Computed values

r2SCAN+U run on VMoO3F [#38] finished: unit cell volume (12 atoms) = 135.1 Å³
r2SCAN+rVV10 run on CdIn4Sb4S [#8] finished: unit cell volume = 652.4 Å³, number of formula units Z = 2
r2SCAN+rVV10 run on BiSbF [#166] finished: unit cell volume (hexagonal axes) = 465.8 Å³, number of atoms in the cell = 18
PET-MAD-S 1.6 (machine-learned potential) run on Be4TeSe3 [#38] finished: unit cell volume = 309.8 Å³, number of formula units Z = 2
HSE06+D3 run on PbF4 [C2/c] (remark: doubtful: two programs disagree under rVV10) finished: unit cell volume = 246.3 Å³, number of formula units Z = 4
DFT-HSE06 run on LaNbO3(TeO3) [#2] finished: unit cell volume = 522.4 Å³, number of formula units Z = 4
DFT-PBEsol run on CdMnSeTe [#160] (remark: not the ground state) finished: unit cell volume (hexagonal axes, Z = 3) = 346.0 Å³
DFT (LDA) run on ScGa2AlS6 [R3] finished: unit cell volume (hexagonal axes) = 541.8 Å³, number of atoms in the cell = 30
DFT-r2SCAN run on RbBa2RuO5 [#71] finished: unit cell volume = 307.1 Å³, number of atoms in the cell = 18
DFT-r2SCAN run on NaLuSe2 [#194] finished: unit cell volume = 201.7 Å³, number of atoms in the cell = 8
rMS-RPBEl run on Ti2RuZn [#123] finished: unit cell volume (Z = 1) = 59.89 Å³, volume per atom = 14.97 Å³
DFT-PBEsol run on W3N [P6322] finished: unit cell volume = 104.8 Å³, number of formula units Z = 2
DFT-r2SCAN run on Zr4MoZn3 [#123] finished: unit cell volume (Z = 1) = 148.3 Å³
SevenNet-l3i5 (machine-learned potential) run on Pb4CdSeTe4 [#139] finished: unit cell volume (20 atoms) = 672.3 Å³, volume per atom = 33.61 Å³
r2SCAN+rVV10 run on TaS2Br [#63] finished: unit cell volume = 332.2 Å³, number of formula units Z = 4
DFT-r2SCAN run on Na5Fe2OsO8 [P-1] finished: unit cell volume (16 atoms) = 174.2 Å³
HISS run on Ti4Au4AlTl3 [#215] finished: unit cell volume (12 atoms) = 243.0 Å³
DFT-PBEsol run on TiRhIrAl [#99] finished: unit cell volume (4 atoms) = 56.08 Å³
DFT-PBEsol run on TaVC2 [R3m] finished: unit cell volume (hexagonal axes, Z = 3) = 148.8 Å³
r2SCAN+U run on SrMn(CO3)2 [#148] finished: unit cell volume (hexagonal axes, 30 atoms) = 364.2 Å³
HSEsol run on Cu2ZnSiSe4 [Pmn21] finished: unit cell volume (Z = 2) = 332.0 Å³, volume per atom = 20.75 Å³
DFT-PBEsol run on V2W [#194] finished: unit cell volume (Z = 4) = 166.2 Å³
RPBE run on forsterite (Mg2SiO4) [Pnma] finished: unit cell volume = 309.7 Å³, number of atoms in the cell = 28
DFT-r2SCAN run on La3Ir7Pd2 [#166] finished: unit cell volume (hexagonal axes, Z = 3) = 666.7 Å³, volume per atom = 18.52 Å³
r2SCAN+rVV10 run on Sb5O7I [#190] finished: unit cell volume (26 atoms) = 501.0 Å³
DFT-r2SCAN run on GaAl(H2S)BrCl5·H2O [P1] finished: unit cell volume (14 atoms) = 324.1 Å³
r2SCAN+D3(BJ) run on TaMoC2 [#123] finished: unit cell volume (Z = 1) = 42.57 Å³
DFT-HSE06 run on MnScN2 [#14] finished: unit cell volume (16 atoms) = 167.8 Å³, volume per atom = 10.49 Å³
r2SCAN+rVV10 run on Sb2AsSe [R-3m] finished: unit cell volume (hexagonal axes, 12 atoms) = 301.1 Å³
DFT-r2SCAN run on Ba3Mg2Cu2As4 [#164] finished: unit cell volume = 285.2 Å³, number of formula units Z = 1
DFT-r2SCAN run on Mg3Y3RhAgCu [P-6] finished: unit cell volume = 196.6 Å³, number of atoms in the cell = 9
r2SCAN+rVV10 run on Ga4SnSb2Te [#121] finished: unit cell volume (16 atoms) = 463.0 Å³